We ran r²SCAN+U on cubic Np₃CaCs₄O₁₂ in No. 229 and found that its net magnetization is 0.00 μB/atom.
When P21/m TiS3(001) on F-43m AlAs(110) is calculated with r²SCAN+rVV10, the separation work is 0.23 J/m2, the shortest interatomic distance across the interface is 2.58 Å and the interfacial dipole energy is -0.53 eV.
We ran PBE0 on the lanthanum–tantalum complex (La_Hf–Ta_Hf) in monoclinic HfO₂ (remark: the host may rearrange around La_Hf–Ta_Hf(+2)) and found that its (+2/+1) CTL above the VBM is 0.61 eV.
We ran DFT-LDA on Ti5Co4Ag in P4/mmm (+1.5% uniaxial strain along [110]) and found that its calculated band gap is 0.00 eV.
When triclinic C₁₅H₁₁Cl₂NO₄ in No. 2 is calculated with r²SCAN+rVV10, the formation energy relative to the convex hull is 368 meV/atom, the E_coh is 5.02 eV atom⁻¹ and the mass density is 1.59 g/cc.
We ran PET-OMAD-S (machine-learned potential) on rhombohedral Al₃Ga₅N₈ in No. 160 and found that its ΔHf is -0.93 eV atom⁻¹.
When rhombohedral GaGeSb in No. 166 is calculated with MACE-MPA-0 (machine-learned potential), the bulk elastic modulus is 49 GPa.
We ran r²SCAN+rVV10 on monoclinic HgCuTlS₂ in No. 13 and found that its CBM effective mass is 0.25 m_0.
We ran r²SCAN on hexagonal In₃Ag₂CuLa₃ in No. 189 and found that its shear modulus is 27.9 GPa, its elastic modulus (E) is 73.1 GPa, its Poisson's ratio is 0.31, its mass density is 7.63 g/cc, its bulk modulus under hydrostatic loading is 64.5 GPa and its universal anisotropy index A^U is 0.48.
We ran r²SCAN with HSE06 band edges on Mg on In's site in InGa7O12 in P-1 (remark: further charges may be stable) and found that its spectral width of the emission at room temperature (e⁻ capture, initial q = 0) is 0.66 eV.
We ran r²SCAN + SOC on holes in trigonal Sn₂HfBa₃O₉ in No. 164 and found that its thermopower S with 1e+18 carriers/cm³ at 900 K is 836 uV/K, its thermopower S with 1e+19 carriers/cm³ at 900 K is 638 uV/K, its thermopower S with 1e+20 carriers/cm³ at 900 K is 440 uV/K and its thermopower S with 1e+21 carriers/cm³ at 900 K is 242 uV/K.
When tetragonal CrNbTa₄ in No. 123 is calculated with r²SCAN, the shear modulus is 62.7 GPa, the elastic modulus (E) is 170 GPa, the Poisson's ratio is 0.35, the mass density is 14.2 g/cc, the bulk modulus under hydrostatic loading is 194 GPa and the universal anisotropy index A^U is 0.06.